| Compound | Space group | System | Method | Energy relative to the unstrained cell [meV/atom] | Mean in-plane stress, positive in tension [GPa] |
|---|---|---|---|---|---|
| ordered Ga0.25Al0.75P0.25As0.75 | Cm, #8 | -1.5% biaxial strain in the (010) plane | GFN1-xTB (tight binding) | 3.863 | -1.890 |